First-principles data

When Zr6RhBi in Pm-3, cubic is calculated with r2SCAN, the reflectivity (450 nm) is 57 %, the reflectivity (550 nm) is 65 %, the reflectivity (633 nm) is 71 % and the reflectivity (650 nm) is 70 %. We ran r2SCAN on Cu8In3Sn in R3m and found that its reflectivity (450 nm) is 71 %, its reflectivity (550 nm) is 72 %, its reflectivity (633 nm) is 72 % and its reflectivity (650 nm) is 73 %. When Sc4SnC2Te in P-6m2, hexagonal is calculated with r2SCAN, the reflectivity (450 nm) is 36 %, the reflectivity (550 nm) is 46 %, the reflectivity (633 nm) is 53 % and the reflectivity (650 nm) is 52 %. We ran r2SCAN on Y4Ni11In20 in C2/m, monoclinic and found that its reflectivity (450 nm) is 52 %, its reflectivity (550 nm) is 52 %, its reflectivity (633 nm) is 54 % and its reflectivity (650 nm) is 54 %. When ScTaNb2C4 in P2/m is calculated with r2SCAN, the reflectivity (450 nm) is 41 %, the reflectivity (550 nm) is 35 %, the reflectivity (633 nm) is 32 % and the reflectivity (650 nm) is 32 %. When Ca2YAg3 in Cmmm, orthorhombic is calculated with r2SCAN, the reflectivity (450 nm) is 40 %, the reflectivity (550 nm) is 57 %, the reflectivity (633 nm) is 47 % and the reflectivity (650 nm) is 48 %. We ran r2SCAN on MgRhSn4 in I4/mcm, tetragonal and found that its reflectivity (450 nm) is 60 %, its reflectivity (550 nm) is 61 %, its reflectivity (633 nm) is 64 % and its reflectivity (650 nm) is 65 %. We ran r2SCAN on Rh8PdPt2 in C2/m, monoclinic and found that its reflectivity (450 nm) is 77 %, its reflectivity (550 nm) is 81 %, its reflectivity (633 nm) is 82 % and its reflectivity (650 nm) is 82 %.